First-principles data

[r²SCAN+rVV10] Na6ZnBr8 (space group Fm-3m): formation energy per atom = -1.6 eV/atom
[OFR2] Mo₄RhPt₃ (space group Amm2): formation energy per atom = -0.3 eV/atom
[r2SCAN meta-GGA] Mo₃RuBe₈ (space group P3m1): formation energy per atom = -0.4 eV/atom
[r²SCAN+rVV10] Cs₂Pd₃US₆ (space group Fmmm): formation energy per atom = -1.1 eV/atom
[r2SCAN meta-GGA] AuAlSn (space group P4₂/mmc), superlattice period 1 + 1: formation energy per atom = -0.2 eV/atom
[r²SCAN+rVV10] Bi₂CoTe₅ (space group P3̄): formation energy per atom = -0.2 eV/atom
[r2SCAN meta-GGA] Sc₆Ni₂Au (space group Immm): formation energy per atom = -0.4 eV/atom
[r²SCAN+rVV10] Nb2SeS2 (space group P-3m1): formation energy per atom = -1.0 eV/atom
[r2SCAN meta-GGA] NaDyCu₂F₈ (space group I422): formation energy per atom = -2.9 eV/atom
[DFT (PBEsol)] WV2CN2 (space group I4/mmm): formation energy per atom = -0.7 eV/atom
[r²SCAN+rVV10] K₃Cr₂P₃S₁₂ (space group P2₁/c): formation energy per atom = -0.9 eV/atom
[PET-OMat-S (machine-learned potential)] Zr4AuZn3 (space group P4/mmm): formation energy per atom = -0.3 eV/atom